Na substituting for Si in SiO2 (P6322) (1 in 12) was studied in r²SCAN, where its atomic volume change ΔΩ/Ω<sub>0</sub> equals 4.001 %.